## Na3CuAs3 [C2/m]
DFT (r2SCAN) results
L* value: 62
redness (a*): 5
CIE b*: 0.00
CIELAB chroma C*: 5

## InGa2Sn2 [P4/mbm]
DFT (r2SCAN) results
L* value: 95
redness (a*): 0.00
CIE b*: 0.00
CIELAB chroma C*: 1

## Ba2MgAg3Zn4 [P-4m2]
DFT (r2SCAN) results
L* value: 87
redness (a*): 2
CIE b*: 6
CIELAB chroma C*: 7

## Hf3Nb2Ge3 [P6_3/mcm]
DFT (r2SCAN) results
L* value: 78
redness (a*): -2
CIE b*: 6
CIELAB chroma C*: 6

## Sn3Se3S [Cmcm]
r2SCAN+rVV10 results
L* value: 73
redness (a*): -1
CIE b*: -6
CIELAB chroma C*: 6

## TiMoRh6 [P4/mmm]
DFT (r2SCAN) results
L* value: 87
redness (a*): 0.00
CIE b*: -2
CIELAB chroma C*: 2

## TaFe4In [F-43m]
DFT (r2SCAN) results
L* value: 79
redness (a*): -2
CIE b*: 3
CIELAB chroma C*: 4

## ScRhAu2 [I-4m2]
DFT (r2SCAN) results
L* value: 78
redness (a*): 7
CIE b*: -3
CIELAB chroma C*: 8

## Ca2HfPt7As3 [I-4m2]
DFT (r2SCAN) results
L* value: 76
redness (a*): -1
CIE b*: 2
CIELAB chroma C*: 2

## Sr2Ga5Al3 [Ibam]
DFT (r2SCAN) results
L* value: 81
redness (a*): 1
CIE b*: -4
CIELAB chroma C*: 4

## V2Ru3Ir [P2/m]
DFT (r2SCAN) results
L* value: 86
redness (a*): -2
CIE b*: 0.00
CIELAB chroma C*: 2

## TiMoC2 [R3m]
DFT (r2SCAN) results
L* value: 79
redness (a*): 4
CIE b*: 7
CIELAB chroma C*: 8

## HfNiP [P6_3/mmc]
DFT (r2SCAN) results
L* value: 71
redness (a*): -1
CIE b*: 3
CIELAB chroma C*: 3

## ScAg8Zn2 [C2/m]
DFT (r2SCAN) results
L* value: 88
redness (a*): 0.00
CIE b*: 1
CIELAB chroma C*: 1

## SrGaSi [P6_3/mmc]
DFT (r2SCAN) results
L* value: 67
redness (a*): -5
CIE b*: -9
CIELAB chroma C*: 10

## InGa2Sn4 [Cmmm]
DFT (r2SCAN) results
L* value: 93
redness (a*): 0.00
CIE b*: 0.00
CIELAB chroma C*: 0.00